Computed values

monoclinic FeTlS₂(100) (space group #12), film thickness 10.1 Å; PBEsol+DMFT (remark: not the ground state); electronic heat capacity coefficient: 10.772 mJ/(mol K²)
B27 titanium monosilicide (TiSi), strained +6.75% in shear between [001] and [010]; PBEsol+DMFT; electronic heat capacity coefficient: 1.394 mJ/(mol K²)
Ni6BSn2 (space group Fm-3m), (111) surface, 4.3 Å film; PBEsol+DMFT; electronic heat capacity coefficient: 29.628 mJ/(mol K²)
trigonal VW₂S₄Te₂ (space group #156); PBEsol+DMFT; electronic heat capacity coefficient: 35.253 mJ/(mol K²)
Sc2CoAs (space group Amm2); PBEsol+DMFT; electronic heat capacity coefficient: 9.052 mJ/(mol K²)
orthorhombic Ta₂TiSi₆ (space group #21); PBEsol+DMFT (remark: doubtful: differences from other cells or methods may come from unequal k-meshes, smearings or other settings); electronic heat capacity coefficient: 4.959 mJ/(mol K²)
L21 AlCo₂Zr; PBEsol+DMFT; electronic heat capacity coefficient: 22.104 mJ/(mol K²)
Co4Pt4Ni (space group I4/mmm); PBEsol+DMFT; electronic heat capacity coefficient: 147.51 mJ/(mol K²)